DFT results

Task: estimate the DFT (PBEsol) result for GaIn₄Sb₅ (Imm2, No. 44).
Answer: cell volume (20 atoms) 667.7 Å³

Q: What does DFT (PBE) give for B2 AgMg?
A: The unit cell volume is 37.04 Å³ and the number of formula units Z is 1.

Task: estimate the r2SCAN meta-GGA result for GeSnO₄ (F4̄3m, No. 216).
Answer: unit cell volume 592.7 Å³, number of formula units Z 4 and volume per atom 24.70 Å³

Task: estimate the r2SCAN meta-GGA result for CuPt-ordered AlGaAs₂.
Answer: unit cell volume (hexagonal axes) 273.9 Å³ and number of formula units Z 3

Task: estimate the r2SCAN meta-GGA result for CuCaF₄ (Pnc2, No. 30).
Answer: conventional cell volume 149.6 Å³ and number of atoms in the cell 12

Q: What does r2SCAN meta-GGA give for Zr2Ni6Rh (C2/m)?
A: The conventional cell volume is 237.2 Å³, the number of atoms in the cell is 18 and the volume per atom is 13.18 Å³.

Q: What does r²SCAN+U give for TiNi₃Li₂O₆ (Fmmm, No. 69)?
A: The cell volume V (Z = 8) is 864.0 Å³.

Task: estimate the HSE06 hybrid DFT result for GaIn₅As₂P₂Sb₂ (C2, No. 5).
Answer: unit cell volume 684.3 Å³, number of atoms in the cell 24 and volume per atom 28.51 Å³

Task: estimate the DFT (PBEsol) result for TaTiSi₃C₅ (P3m1, No. 156).
Answer: volume of the unit cell 115.9 Å³ and number of formula units Z 1

Task: estimate the r²SCAN+U+rVV10 result for Mn₄AsCl₅ (P1̄, No. 2).
Answer: volume of the conventional unit cell (Z = 2) 467.0 Å³ and volume per atom 23.35 Å³

Task: estimate the PET-OMat-S+D3(BJ) (machine-learned potential) result for ZnMgSe₂ (P3m1, No. 156).
Answer: unit cell volume 97.14 Å³ and number of formula units Z 1

Task: estimate the r2SCAN meta-GGA result for Cr₃MoSi₄ (R3, No. 146).
Answer: volume of the unit cell (hexagonal axes) 300.8 Å³ and number of atoms in the cell 24

Task: estimate the vdW-DF2 result for In2GaAs3 (Imm2).
Answer: volume of the unit cell (12 atoms) 365.4 Å³

Q: What does SevenNet-0 (machine-learned potential) give for Pb2ZrSnO6 (Pmm2)?
A: The conventional cell volume (10 atoms) is 147.5 Å³ and the volume per atom is 14.75 Å³.

Task: estimate the DFT (PBEsol) result for B1-MoN (Fm-3m).
Answer: unit cell volume (Z = 4) 79.23 Å³

Q: What does r2SCAN meta-GGA give for CaC2-type BaO₂?
A: The volume of the conventional unit cell is 99.56 Å³, the number of atoms in the cell is 6 and the volume per atom is 16.59 Å³.

Task: estimate the DFT-LDA result for BiNaF₆ (Fm3̄m, No. 225).
Answer: unit-cell volume 584.4 Å³ and number of atoms in the cell 32

Q: What does AM05 give for TiTaW2Mo4 (P4/mmm)?
A: The unit cell volume is 124.0 Å³ and the number of formula units Z is 1.

Task: estimate the DFT (PBEsol) result for InAl₅As₃P₃ (P1, No. 1).
Answer: unit cell volume (Z = 1) 268.7 Å³

Q: What does r2SCAN meta-GGA give for NaLuPd6O8 (Pm-3)?
A: The volume of the unit cell (Z = 1) is 189.4 Å³.

Q: What does DFT (PBE) give for MnPrB₄ (Pbam, No. 55)?
A: The unit cell volume is 249.8 Å³, the number of formula units Z is 4 and the volume per atom is 10.41 Å³.

Task: estimate the PET-MAD-S 1.6 (machine-learned potential) result for Au₂CaSi₂ (I4/mmm, No. 139).
Answer: volume of the conventional unit cell (10 atoms) 189.7 Å³ and volume per atom 18.97 Å³

Q: What does r2SCAN meta-GGA give for ZnSn₃Te₄ (R3̄m, No. 166)?
A: The volume of the unit cell (hexagonal axes) is 718.4 Å³ and the number of formula units Z is 3.

Q: What does r2SCAN meta-GGA give for Pt₇ZrSr₂Ge₃ (I4̄m2, No. 119)?
A: The unit cell volume is 496.6 Å³ and the number of atoms in the cell is 26.

Task: estimate the r2SCAN meta-GGA result for SnSi3Ge4 (Cm).
Answer: cell volume 367.5 Å³, number of formula units Z 2 and volume per atom 22.97 Å³

Q: What does DFT-LDA give for chalcopyrite CdGeP2 (I-42d)?
A: The volume of the unit cell is 348.8 Å³, the number of formula units Z is 4 and the volume per atom is 21.80 Å³.

Task: estimate the PET-MAD-S 1.6 (machine-learned potential) result for NiRaBr₆ (R3̄m, No. 166).
Answer: volume of the conventional unit cell (hexagonal axes, 24 atoms) 735.0 Å³

Q: What does r²SCAN+D4 give for C2N2SF2 (P21/m)?
A: The unit cell volume is 232.3 Å³ and the number of atoms in the cell is 14.

Task: estimate the SevenNet-l3i5 (machine-learned potential) result for CdSe2 (Fm-3m).
Answer: cell volume V 291.6 Å³, number of atoms in the cell 12 and volume per atom 24.30 Å³

Task: estimate the DFT (PBE) result for Y2ScTaO7 (Cmmm).
Answer: unit-cell volume (Z = 2) 291.9 Å³

Q: What does HSE06 hybrid DFT give for Ca3Al2P4 (C2/c)?
A: The volume of the unit cell is 801.4 Å³ and the number of formula units Z is 4.

Task: estimate the r2SCAN meta-GGA result for Sn₅Ge₄C₃ (P3m1, No. 156).
Answer: volume of the conventional unit cell (Z = 1) 241.4 Å³